{"formula": "Mo2Te3Se", "sg": "P3m1", "xc": "HSE06", "computed band-gap energy [eV]": 1.01}
{"formula": "K₂CeU₂S₆", "sg": "#12", "xc": "r2SCAN+rVV10", "magnetisation μ0M [T]": 0.22, "spin polarisation at the Fermi level [%]": 100}
{"formula": "Sr₆HoSc(BO₃)₆", "sg": "#148", "case": "at 300 K", "xc": "r²SCAN", "phonon thermal conductivity along the a axis [W/mK]": 1.6, "phonon thermal conductivity along b [W/mK]": 1.6, "c-axis phonon thermal conductivity kph [W/mK]": 1.8}
{"formula": "Heusler CrFe₂Ga", "xc": "PBEsol", "near-Fermi-level density of states (DOS, window half-width ≈ 0.2 eV) [states/eV per atom]": 1.042, "average band velocity magnitude at EF [10⁵ m/s]": 1.197, "DOS spin polarization near EF [%]": 84.42, "maximum site-projected spin moment [Bohr magnetons]": 1.116}